At the DFT (r2SCAN) level, ZnBe2MoN4 in P21, #4 shows a crystallographic density D_x of 4.98 g/cm^3 and a cohesive energy (E_coh) of 4.93 eV/atom.
At the DFT (r2SCAN) level, tetragonal scheelite bismuth orthovanadate shows a hole effective mass in the heaviest direction of 1.87 m₀, a vertical energy spacing from the valence band edge to the next band below of 0.75 eV, a minimum CB to CB+1 separation ΔE_min around the CBM of 0.34 eV and a minimum splitting between the top two valence bands near the VBM of 0.48 eV.
According to DFT-LDA, rock-salt lanthanum monoantimonide has an avg. Fermi velocity v_F of 5.130 10⁵ m/s.
According to DFT (r2SCAN), Ti2PtAl in P3m1, #156 has a cell volume per atom of 16.0 Å³/atom.